compound; space group; functional; result
HfSTe; P3m1, trigonal; rVV10; volume of the conventional unit cell (3 atoms) 80.92 Å³
Nb₂IrAl₃; P6₃/mmc, hexagonal; DFT-PBEsol; conventional cell volume (12 atoms) 183.2 Å³
orthorhombic Ba₂In₂O₅; -; DFT (r2SCAN); unit cell volume (Z = 4) 613.4 Å³
IrPtCo₆Ni₂; Pm, monoclinic; DFT-PBEsol; "unit cell volume (Z = 1) 115.6 Å³; volume per atom 11.56 Å³"
Hg₈SSe₃Te₄; C2/m, monoclinic; DFT-PBEsol; "volume of the conventional unit cell 786.6 Å³; number of formula units Z 2"
K₃Ta₂TcO₈F; Cmmm, orthorhombic; DFT (r2SCAN); unit-cell volume (60 atoms) 767.4 Å³
LaScNb₂O₈; Cm, monoclinic; SevenNet-l3i5 (machine-learned potential); volume of the conventional unit cell (24 atoms) 339.0 Å³
VSnS4; P-3m1; PBE+D3(BJ); "conventional cell volume (6 atoms) 117.7 Å³; volume per atom 19.61 Å³"